Calculated properties

r²SCAN+rVV10 and r²SCAN run on ordered Mg0.5Cd0.5Te [R3m] finished: largest longitudinal e = 0.16 C/m², largest longitudinal d = 4.2 pC/N, largest shear d = 6.9 pC/N, size of hydrostatic d = 0.2 pC/N, largest longitudinal g = 55.4 mV m/N, largest thickness coupling k2 = 0.5 %